Computed values

Cu₂ZnSiSe₂S₂ (C2)
functional: DD-r²SCANH with spin-orbit coupling
energy by which the lowest direct gap exceeds the band gap with the DD-r2SCANH functional: 0.00 eV

Zn₂GeSe₄ (I4̄)
functional: DD-r²SCANH with spin-orbit coupling
energy by which the lowest direct gap exceeds the band gap with the DD-r2SCANH functional: 0.00 eV

Bi12GeO20 (I23)
functional: DD-r²SCANH with spin-orbit coupling
energy by which the lowest direct gap exceeds the band gap with the DD-r2SCANH functional: 0.27 eV

Sn₃WO₆ (C2/c)
functional: DD-r²SCANH with spin-orbit coupling
energy by which the lowest direct gap exceeds the band gap with the DD-r2SCANH functional: 0.00 eV

Na2ZrS3 (C2/m)
functional: DD-r²SCANH with spin-orbit coupling
energy by which the lowest direct gap exceeds the band gap with the DD-r2SCANH functional: 0.17 eV

SrNb₃Br₉ (P1̄)
functional: DD-r²SCANH with spin-orbit coupling
energy by which the lowest direct gap exceeds the band gap with the DD-r2SCANH functional: 0.03 eV

Lu2TiO5 (Cmcm)
functional: DD-r²SCANH with spin-orbit coupling
energy by which the lowest direct gap exceeds the band gap with the DD-r2SCANH functional: 0.08 eV

LiAg₂SbSeS₃ (Pc)
functional: DD-r²SCANH with spin-orbit coupling
energy by which the lowest direct gap exceeds the band gap with the DD-r2SCANH functional: 0.00 eV